Computed values

SnTe2 (I4/mmm) by r2SCAN+rVV10 -> E_form -0.12 eV per atom
Sr4ZnO5 (P21) by r²SCAN -> E_form -2.68 eV per atom
HfTiV4 (R3m) by r²SCAN -> E_form 0.07 eV per atom
SrAgAuGe (Pmm2) by r²SCAN -> E_form -0.55 eV per atom